DFT results

Formula	Space group	System	Theory	Remark	Result	measured
AmO2(H2AsO4)2·H2O	C2/c	-	r²SCAN+rVV10	-	field gradient Vzz (As) -5.05 ×10²¹ V/m²; field gradient's asymmetry (As) 0.49; quadrupole coupling size (As) 38.0 MHz; highest NQR line (As) 19.7 MHz	-
orthorhombic Nb-Rh-Sn compound NbRh3Sn2	Imma, #74	-	r2SCAN	-	reflectance (450 nm) 53 %; reflectance (550 nm) 53 %; reflectance (633 nm) 53 %; reflectance (650 nm) 53 %	-
tetragonal Be2PoTe	I-42d, #122	-	HSE06+D3	-	calculated least direct gap 2.23 eV; calculated band gap with spin-orbit coupling 1.61 eV; density 6.58 g/cm³	-
cubic FNSr2	Fd-3m, #227	-	r2SCAN	-	highest polar longitudinal frequency 479 cm-1	-
MgIn3Sn2	Cmmm	-	r2SCAN	-	calculated band gap with spin-orbit coupling 0.00 eV	-
tetragonal RbLiWO4 (rubidium lithium tungsten oxide)	I-4, #82	-	PBEsol	-	lowest optical phonon at the zone centre (negative if imaginary) 67.84 cm⁻¹; mean electronic relative permittivity 2.577; long-wavelength refractive index (mean over directions) 1.605; birefringence (extraordinary less ordinary index) 0.006	-
monoclinic ordered Cd0.5Zn0.5Sn0.5Ge0.5S2	Pm, #6	-	HSE06	doubtful: it includes the strain energy of another functional's geometry	formation energy -0.53 eV/atom	-
triclinic BaCuO4	P-1, #2	-	r2SCAN	-	calculated band gap 0.88 eV	-
monoclinic K2NaNpO4 (potassium sodium neptunium oxide)	P2/m, #10	-	r2SCAN	-	electron mass (along b) 3.5 m_e	-
tetragonal V-Ni-Ir compound VNi2Ir (2 2 1)	P4/mmm, #123	treated as non-magnetic	PBEsol	-	work function 4.87 eV	-
tetragonal ordered Mg0.5Cd0.5Se	I-42d, #122	-	r²SCAN with spin–orbit coupling	-	valence split off energy 0.36 eV; valence spin splitting 0.00 meV; valence spin splitting coefficient α 0.05 eV Å; conduction spin splitting 0.00 meV	-
La2NCl3	Ibam	-	r2SCAN	-	calculated least direct gap 3.77 eV	-
Gd3GaO6	Cmc21	-	HSE06	-	calculated band gap 5.28 eV	-
tetragonal Ag2AuGeTe4	I-42m, #121	-	r²SCAN+rVV10	-	absorption of a small sphere in water (400 to 700 nm) 13 μm²/μm³; absorption of a small sphere in water (700 to 1350 nm) 11 μm²/μm³	-
monoclinic Mn4SnO8 (manganese tin oxide)	C2/m, #12	-	r²SCAN+U	-	electrons per atom (filled shells, O 2p) 5.1; band centre from the valence band top (filled shells, O 2p) -3.07 eV	-
trigonal Li2AgF3 (lithium silver fluoride)	P-3m1, #164	-	HSE06+BSE	-	binding energy of the lowest direct exciton 1.792 eV; energy of the lowest bright exciton 3.360 eV	-
chalcopyrite GeN2Zn	-	neutral vacant nitrogen site, 32-atom cell, chemical potentials of the pure elements	MACE-MPA-0 (machine-learned potential)	-	formation energy 2.04 eV	-
Cs2TcF6	P-3m1	+2.25% shear strain between [1-100] and [0001]	r2SCAN	-	mean distance to the nearest neighbour 2.201 Å; shortest distance from Tc to its first shell of neighbours 1.945 Å; longest distance from Tc to its first shell of neighbours 1.946 Å	-
trigonal InRu2O6 (indium ruthenium oxide)	P-3m1, #164	-	r2SCAN	-	field gradient Vzz (Ru) 7.91 ×10²¹ V/m²; field gradient's asymmetry (Ru) 0.54; quadrupole coupling size (Ru) 88.0 MHz; highest NQR line (Ru) 25.1 MHz	-
CsCuS6	P-1	on the r2SCAN+rVV10 structure	r²SCANh	-	calculated band gap 1.68 eV	band gap 2.2 eV
monoclinic K2CdNpSe4 (potassium cadmium neptunium selenide)	P2/m, #10	-	r²SCAN+rVV10	-	energy above hull 23 meV/atom; cohesive energy 3.75 eV/atom; density 5.46 g/cm³	-
TiSi2C3	P63mc	+1% uniaxial strain along [0001]	r2SCAN	-	lowest optical phonon at the zone centre (negative if imaginary) 56.12 cm⁻¹; mean lattice thermal conductivity at 300 K 125.4 W/(m K); lattice thermal conductivity across the c axis at 300 K 161.4 W/(m K); lattice thermal conductivity along the c axis at 300 K 53.28 W/(m K); mean lattice thermal conductivity at 300 K with a single isotope of each element 141.2 W/(m K)	-
TlCrVCl6	P-31c	-	r²SCAN+U+rVV10	-	Curie temperature 34 K; mean field temperature 92 K; Curie Weiss temperature 92 K; magnon bandwidth 32 meV	-
Ti3Au4Al2	P-3m1	-	r2SCAN	-	absorption of a small sphere in water (400 to 700 nm) 14 μm²/μm³; absorption of a small sphere in water (700 to 1350 nm) 4.7 μm²/μm³	-